First-principles data

| Formula | Space group | Functional | Remark | Energy of mixing from MoTe2 and WTe2 in the P21/m structure [meV/atom] |
|---|---|---|---|---|
| MoW3Te8 | Pm | r2SCAN+SOC | doubtful: it includes the strain energy of another functional's geometry | -0.193 |